Computed values

formula, space group, method, result
AcSc7In8F48, R-3, DFT (PBEsol), unit-cell volume (hexagonal axes) 3183 Å³; number of atoms in the cell 192
KAgSe, P63/mmc, r2SCAN+rVV10, unit-cell volume 158.6 Å³; number of formula units Z 2; volume per atom 26.43 Å³
Mn3CoNi2, "P4/mmm, #123", HSE06 hybrid DFT, unit-cell volume 75.66 Å³; number of formula units Z 1
Ru4GeSi3, "R3, #146", DFT (PBEsol), unit-cell volume (hexagonal axes) 317.5 Å³; number of formula units Z 3
HfZrV2Ge2, "I4mm, #107", MACE-MPA-0 (machine-learned potential), unit-cell volume (12 atoms) 202.8 Å³
shandite-type Rh3Pb2S2, -, DFT-LDA, "unit-cell volume (hexagonal axes, Z = 3) 385.1 Å³"
ordered In0.25Ga0.75P, "Pmm2, #25", GFN1-xTB (tight binding), unit-cell volume 185.0 Å³; number of atoms in the cell 8
Be3Co2O5, "Cc, #9", r2SCAN+U, unit-cell volume (40 atoms) 345.2 Å³